First-principles data

monoclinic BiPb3In (Cm) | isotropic Eliashberg theory in PBEsol, with spin-orbit coupling | isotropic Eliashberg T_c with SOC 6.7 K